Within r2SCAN+rVV10, BiAlV₃ (R3m, no. 160) is found to have an E_form of -0.2 eV/atom. Within HSE06, a vacancy on the zinc sublattice (V(Zn)) in smithsonite (ZnCO₃) (R3̄c, no. 167) (remark: further charges may be stable) is found to have a (-1/-2) level relative to the valence band maximum of 0.89 eV and a (-1/-2) level's depth below the conduction band minimum of 4.93 eV. Within HSE06 + spin-orbit coupling, conduction electrons in α-BaTiP₂O₈ is found to have a S at carrier concentration 1e+18 cm⁻³ and T = 900 K of -792 μV/K, a S at carrier concentration 1e+19 cm⁻³ and T = 900 K of -594 μV/K, a S at carrier concentration 1e+20 cm⁻³ and T = 900 K of -395 μV/K and a S at carrier concentration 1e+21 cm⁻³ and T = 900 K of -194 μV/K. Within r2SCAN+rVV10, 121Sb Mössbauer spectroscopy of AgBa₂Sb (Amm2, no. 38) is found to have a Sb Mössbauer isomer shift with respect to InSb of 0.98 mm/s, a Mössbauer quadrupole coupling of antimony of 5.48 mm/s and an electric field gradient Vzz at Sb of -12.5 ×10²¹ V/m². Within r2SCAN, GaCa₄P (P4/mmm, no. 123) is found to have an ε2 at 0.5 eV excluding the intraband (Drude) term of 7.8, an ε2 at 0.75 eV excluding the intraband (Drude) term of 6.6, an ε2 at 1 eV excluding the intraband (Drude) term of 7.2, an ε2 at 1.25 eV excluding the intraband (Drude) term of 10, an ε2 at 1.5 eV excluding the intraband (Drude) term of 10 and an ε2 at 2 eV excluding the intraband (Drude) term of 6.2. Within r2SCAN, CuAsO₃ (R3̄, no. 148) is found to have a partial DOS of Cu 3d states at EF per eV and Cu atom of 0.38, a partial DOS of As 4s states at EF per eV and As atom of 0.001, a partial DOS of As 4p states at EF per eV and As atom of 0.001 and a partial DOS of O 2p states at EF per eV and O atom of 0.017. Within r2SCAN, BeNbSi (Pnma, no. 62) is found to have an electric field gradient Vzz at Nb of 3.68 ×10²¹ V/m², an electric field gradient asymmetry η at the niobium nucleus of 0.89, a Nb NQCC (absolute value) of 28.5 MHz, a maximum niobium nuclear quadrupole resonance (NQR) frequency of 4.42 MHz, an electric field gradient Vzz at Be of 0.31 ×10²¹ V/m² and an electric field gradient asymmetry η at the beryllium nucleus of 0.01. F-43m ZnS(110) on F-43m CuI(110) was studied in r2SCAN+rVV10, where its W_sep equals 0.161 J m-2, its shortest interfacial contact distance equals 2.26 Å and its interface dipole potential step ΔV equals -0.153 eV. Substitutional iridium on the zinc site (Ir(Zn)) in trirutile Ta₂ZnO₆ (1 of 4 replaced) was studied in vdW-DF3-opt2 (remark: doubtful), where its energy of substitution equals 3.7 eV. Nb₅Ge₃ (I4/mcm, no. 140) was studied in rev-vdW-DF2, where its density of states N(E) averaged over approximately EF ± 0.4 eV equals 0.457 states/eV per atom. ordered Mg₀.₂₅Hg₀.₂₅Cd₀.₅Se (I4̄2m, no. 121) was studied in r2SCAN+rVV10, where its net spin moment equals 0.0 μB per atom. Within r2SCAN, ordered Hf₀.₅Ti₀.₅Cu (Pmmn, no. 59) is found to have a Js of 0.27 T and a P(EF) of 20 %.